Simulation summary

With r2SCAN+U, we obtain for Ti3O5 (Cmc21) a formation energy of -3.22 eV per atom. Experimentally, Ti3O5 (C2/m) has a formation enthalpy of -586.9 kcal/mol (298 K).